Task: estimate the r2SCAN+rVV10 result for the 119Sn Mössbauer spectrum of As2Po4Sn [R-3m, no. 166].
Answer: δ(Sn) relative to CaSnO3 or SnO2 3.14 mm/s and EFG asymmetry parameter η at the Sn site 0.00

Q: What does r2SCAN+rVV10 give for Nb2O7Se [Cc, no. 9] (non-spin-polarized)?
A: The volume per atom is 12 Å3/atom.

Task: estimate the r2SCAN+U result for the neutral V_O defect in wurtzite CoO (O-rich).
Answer: defect formation enthalpy ΔHf 4.5 eV

Q: What does r2SCAN give for FeO [P21/c]?
A: The calculated energy gap is 0.5 eV.

Task: estimate the r2SCAN result for Mn2Sn [P6_3/mmc, no. 194].
Answer: net magnetic moment μ 0.0 Bohr magnetons per atom
In experiments on it, the saturation moment per atom is 0.9 μB.

Q: What does r2SCAN+rVV10 give for Na14AuCd [P4/mmm]?
A: The G-modulus is 4 GPa and the Young's modulus E is 10 GPa.

Q: What does TASK give for AgCaFTe [P4/nmm, no. 129] (-0.5% uniaxial deformation along [001])?
A: The effective mass of electrons is 0.36 m0.

Q: What does HSE06 give for interstitial Zn in inverse spinel Zn2SnO4 [Imma] (remark: further charges may be stable)?
A: The (2+/+) charge transition level above the VBM is 2.71 eV, the (2+/+) charge transition level below the CBM is 0.11 eV, the (+/0) charge transition level above the VBM is 2.79 eV and the donor ionization energy (+/0) is 0.03 eV.

Q: What does r2SCAN + spin-orbit coupling give for holes in defect chalcopyrite CdGa2S4 [I-4]?
A: The largest ratio of power factor to scattering time at 300 K is 26 ×10¹⁰ W/(m K² s), the largest ratio of power factor to scattering time at 600 K is 48 ×10¹⁰ W/(m K² s) and the largest ratio of power factor to scattering time at 900 K is 57 ×10¹⁰ W/(m K² s).

Task: estimate the r2SCAN result for Ag2Se [Fm-3m, no. 225].
Answer: reflectance at 450 nm 23 %, reflectance at 550 nm 26 %, reflectance at 633 nm 30 % and reflectance at 650 nm 31 %

Task: estimate the r2SCAN result for AuCu on SiGe(110).
Answer: interface energy E_int 0.75 J m-2

Task: estimate the r2SCAN+rVV10 result for olivine-type Ca2GeO4(101) covered by zircon-type ZrSiO4(100).
Answer: work of separation per unit area 1.71 J m-2, shortest nearest-neighbor distance across the interface 2.02 angstrom and interface dipole (ID) 3.18 eV

Q: What does PBEsol give for CuNiPtTa [I-4m2, no. 119]?
A: The volume per atom is 13 Å3/atom.

Task: estimate the r2SCAN result for the Si3Ti2(001) surface [Pmmn, no. 59].
Answer: surface energy γ 1.9 J m-2

Task: estimate the r2SCAN+rVV10 result for AsSe5 [Cm, no. 8].
Answer: theoretical density 5.30 g/cm^3

Q: What does PBEsol give for Pb6S2SeTe3 [C2/m, no. 12]?
A: The volume per atom is 30 Å3/atom.